[DFT (r2SCAN)] monoclinic FrNb(AsO4)2 (C2/m): EFG tensor eigenvalue Vzz for As = -12.3 ×10²¹ V/m², asymmetry parameter η of the As EFG tensor = 0.16, magnitude of e²qQ/h at the As site = 92.6 MHz, highest As NQR frequency = 46.5 MHz
[r2SCAN + spin-orbit coupling] tetragonal La2MnPt9 (P4/mmm): MAE/V = 0.83 MJ/m³, MCA energy = 1.1 meV per magnetic atom
[DFT (r2SCAN)] trigonal Sc2C (P-3m1), absolute temperature 600 K (remark: metallic, and in good metals electrons carry most of the heat; the lattice part leaves out scattering by electrons, so may be too high): lattice thermal conductivity along the a axis = 16 W/m-K, κ_lat (b axis) = 16 W/m-K, LTC along the c-axis = 5.6 W/m-K
[DFT (LDA)] orthorhombic UFeS3 (Cmcm), +0.8% [001] uniaxial strain: total magnetic moment per atom = 0.4 μB per atom
[hybrid DFT (HSE06)] monoclinic Li5AgS3 (C2/c): calculated smallest direct band-gap energy Eg,dir = 3.38 eV, bandgap calculated with spin–orbit coupling (SOC) = 3.37 eV
[DFT (r2SCAN)] hexagonal MnGe (P63/mmc): imaginary part of the interband dielectric function at 0.5 eV = 24, imaginary part of the interband dielectric function at 0.75 eV = 29, imaginary part of the interband dielectric function at 1 eV = 23, imaginary part of the interband dielectric function at 1.25 eV = 19, imaginary part of the interband dielectric function at 1.5 eV = 16, imaginary part of the interband dielectric function at 2 eV = 14
[r2SCAN+U] orthorhombic SnVO4 (Cmmm): averaged Sn self-IFC = 416 N/m, averaged V self-IFC = 319 N/m, averaged O self-IFC = 231 N/m
[rVV10] monoclinic Sn3GeTe4 (Pm): frequency of the lowest Γ-point optical mode (negative values denote imaginary frequencies) = 14.78 1/cm
[DFT (r2SCAN)] Ba2LaPdO6 (Fm-3m): Ba 5p orbital occupancy per atom = 5.9, occupied Ba 5p band center relative to the Fermi level = -11.14 eV, La 5d orbital occupancy per atom = 1.5, occupied La 5d band center relative to the Fermi level = -2.48 eV, La 4f orbital occupancy per atom = 0.3, occupied La 4f band center relative to the Fermi level = -1.39 eV
[DFT (r2SCAN)] Ca2Pt3Si5 (Ibam): shear modulus G = 51.6 GPa, Young's modulus = 137 GPa, Poisson's coefficient ν = 0.33, crystal density = 7.78 g/cm³, inverse volume compressibility = 131 GPa, AU = 0.51
[hybrid DFT (HSE06)] wurtzite-stannite Cu2ZnSnS4, Cu vacancy defect: charge-state transition level (0/-1) referenced to the VBM = 0.07 eV, charge-state transition level (0/-1) under the CBM = 1.15 eV
[r2SCAN+rVV10] monoclinic K2SrUSe4 (P2/m): K 3p orbital occupancy per atom = 6.0, centre of gravity of the occupied K 3p states with respect to the top of the valence band = -13.98 eV, U 6d orbital occupancy per atom = 2.3, U 5f orbital occupancy per atom = 2.9, centre of gravity of the occupied U 5f states with respect to the top of the valence band = -0.86 eV, Se 4p orbital occupancy per atom = 4.9
[r2SCAN+rVV10] YB4 (001)/W5Si3 (100) interface: work of interfacial separation = 3.31 J/m^2, shortest film–substrate distance = 2.09 Å, work function of YB4 minus that of W5Si3 = 0.04 eV
[r2SCAN+rVV10] amorphous (SiO2)0.936(K2O)0.064 (remark: a learned potential made the glass; the cells have voids; this method failed its lab check; its conductivities tend to be low): harmonic Allen-Feldman heat conductivity at room temperature = 0.822 W/m-K, coefficient of thermal diffusivity at room temperature = 0.507 mm²/s
[DFT (r2SCAN)] hexagonal TiNbGaC (P-6m2): elastic constant C11 = 326 GPa, elastic constant C12 = 101 GPa, elastic constant C13 = 105 GPa, elastic constant C33 = 289 GPa, elastic constant C44 = 129 GPa
[Meep, on r2SCAN] orthorhombic Ho2Ir2Zn (Immm): wire grid polariser extinction ratio (ER) at 193 nm = 19.9 dB, wire-grid pass-axis transmission (193 nm) = 28 %
[DFT (r2SCAN)] MoCrMn (Imma): total magnetic moment per atom = 0.5 μB per atom
[DFT (r2SCAN)] orthorhombic Ba3SrO4 (Cmmm): dimensionless Fröhlich hole–phonon coupling constant = 5.06, binding energy of the hole polaron = 270 meV, mean longitudinal optical phonon energy = 50 meV
[hybrid DFT (HSE06)] orthorhombic Ba2SrCu3In9 (Fmm2), same cell size and shape as Ba2SrAu3In9: density of states N(E) averaged over approximately EF ± 0.4 eV = 0.388 states/eV per atom
[DFT (r2SCAN)] tetragonal Ta5Nb2 (I4/mmm): K0 = 195 GPa
[r2SCAN+U] Cu2MoO4 (P2/c): crystal density = 5.48 g/cm³, energy relative to competing phases = 48 meV per atom
[DFT (r2SCAN)] Na4Ag2AsP (Amm2) (remark: without LO-TO splitting): highest phonon wavenumber at q = 0 (without LO–TO splitting) = 311 1/cm
[DFT (r2SCAN)] KRbLaYS4 (P2/m): harmonic mean of the directional hole effective masses = 0.718 mₑ, highest Γ-point phonon frequency of the simulation cell = 271.4 1/cm
[DFT (r2SCAN)] trigonal LaHfSbO6 (P-31c), absolute temperature 600 K: cubic anharmonic force as a percentage of the harmonic force at classical thermal displacements = 20, percentage contribution of four-phonon processes to the scattering of heat-carrying phonons = 8, percentage contribution of tunneling to thermal conductivity = 14